Simulation summary

Within DFT-r2SCAN, L11 PtAg [R-3m] is found to have a volume of the unit cell (hexagonal axes, 6 atoms) of 96.11 Å³. Al4As3Sb [I-42m] was studied in DFT-PBEsol, where its volume of the unit cell equals 780.7 Å³ and its number of atoms in the cell equals 32. Within HSEsol, In15BAs16 [#217] is found to have a volume of the unit cell (64 atoms) of 1692 Å³ and a volume per atom of 26.44 Å³. Within DFT-r2SCAN, PrFeGe2 [#2] is found to have a volume of the unit cell of 157.5 Å³ and a number of formula units Z of 2. RuFe2Ni [#123] was studied in MACE-MPA-0 (machine-learned potential), where its volume of the unit cell equals 49.20 Å³, its number of atoms in the cell equals 4 and its volume per atom equals 12.30 Å³. Within DFT-PBEsol, Ba2ZrTiO6 [P4mm] is found to have a volume of the unit cell (10 atoms) of 136.0 Å³. TaMoSi [#189] was studied in PET-OMAD-S (machine-learned potential), where its volume of the unit cell equals 135.2 Å³ and its number of formula units Z equals 3. C15 KBi2 was studied in DFT (LDA), where its volume of the unit cell equals 798.3 Å³ and its number of formula units Z equals 8. EuTiO3 [#140] was studied in DFT-r2SCAN, where its volume of the unit cell (Z = 4) equals 235.8 Å³. RuIrP [#129] was studied in DFT-r2SCAN, where its volume of the unit cell (Z = 2) equals 84.54 Å³. Li2SnGeSeS3 [#8] was studied in SevenNet-l3i5 (machine-learned potential), where its volume of the unit cell equals 372.9 Å³, its number of atoms in the cell equals 16 and its volume per atom equals 23.31 Å³. Within GFN1-xTB (tight binding), InGa5BP7 [R3m] is found to have a volume of the unit cell (hexagonal axes, 42 atoms) of 898.0 Å³ and a volume per atom of 21.38 Å³. Hf3TiSe5Te3 [#156] was studied in DFT (LDA), where its volume of the unit cell equals 286.9 Å³ and its number of formula units Z equals 1. Within PBE+SOC, Cu2BrCl [P-4m2] is found to have a volume of the unit cell of 86.54 Å³ and a number of atoms in the cell of 4. Within DFT-r2SCAN, Pt2ZrIn [#194] is found to have a volume of the unit cell of 149.8 Å³ and a number of atoms in the cell of 8. alpha-Cu3V2O8 [P-1] was studied in r2SCAN+U, where its volume of the unit cell (Z = 1) equals 155.5 Å³ and its volume per atom equals 11.96 Å³. Cs2NaInCl6 [Fm-3m] was studied in r2SCAN+rVV10, where its volume of the unit cell equals 1146 Å³ and its number of formula units Z equals 4. Within DFT-r2SCAN, V2Pt3 [#71] is found to have a volume of the unit cell of 143.3 Å³ and a number of formula units Z of 2. BeCd5Te6 [#156] was studied in DFT-HSE06, where its volume of the unit cell equals 398.9 Å³ and its number of formula units Z equals 1. Within DFT-HSE06, Ti3Ru [#71] is found to have a volume of the unit cell of 124.8 Å³, a number of atoms in the cell of 8 and a volume per atom of 15.60 Å³. Ba6PdAg5 [#65] was studied in DFT-r2SCAN, where its volume of the unit cell (24 atoms) equals 790.1 Å³. Within DFT-PBE, NaNbB4 [#65] is found to have a volume of the unit cell of 256.3 Å³ and a number of atoms in the cell of 24. Within DFT-PBE, Cs2SnTe3 [#63] is found to have a volume of the unit cell of 1302 Å³ and a number of formula units Z of 4. FeSn3 [Cmce] was studied in DFT-r2SCAN, where its volume of the unit cell equals 730.9 Å³, its number of atoms in the cell equals 32 and its volume per atom equals 22.84 Å³. LaPtAuIn [#160] was studied in AM05, where its volume of the unit cell (hexagonal axes) equals 268.5 Å³, its number of atoms in the cell equals 12 and its volume per atom equals 22.38 Å³. In2Ga2PAs3 [R3m] was studied in DFT-r2SCAN, where its volume of the unit cell (hexagonal axes) equals 598.5 Å³ and its number of formula units Z equals 3. Within DFT-r2SCAN, AlAs is found to have a volume of the unit cell (Z = 4) of 183.1 Å³. Within r2SCAN-L, RuCuAl6 [#225] is found to have a volume of the unit cell (32 atoms) of 455.5 Å³. YNb3O6 [P-62m] was studied in DFT-r2SCAN, where its volume of the unit cell (Z = 1) equals 127.8 Å³. Sc4Ru2Cu [#166] was studied in DFT-r2SCAN, where its volume of the unit cell (hexagonal axes, 21 atoms) equals 386.0 Å³. InAlO3 [#8] was studied in DFT-PBEsol, where its volume of the unit cell (Z = 4) equals 221.6 Å³ and its volume per atom equals 11.08 Å³. GaC [P63/mmc] was studied in BLYP, where its volume of the unit cell (Z = 2) equals 54.89 Å³ and its volume per atom equals 13.72 Å³.